Formula; Space group; Case; Method; Remark; Intragranular κ_lat along the a axis (grain size 100 nm) [W/mK]; Single-grain lattice thermal conductivity κl (b axis, 100 nm grain) [W/mK]; Single-grain lattice thermal conductivity κl (c axis, 100 nm grain) [W/mK]
walstromite (BaCa2Si3O9); -; for T = 300 K; DFT-r2SCAN; -; 2.1; 1.7; 1.7
MnSn2(BO3)2; C2/m, monoclinic; for T = 300 K; r2SCAN+U+rVV10; -; 3.1; 3.2; 1.1
Mn3CrS6; R-3; at 600 K; DFT-r2SCAN; "metallic, and in good metals electrons carry most of the heat; the lattice part leaves out scattering by electrons, so may be too high"; 1.3; 1.3; 1.1
Ca3As2P; P-62m, hexagonal; for T = 600 K; r2SCAN+rVV10; -; 1.6; 1.6; 2.0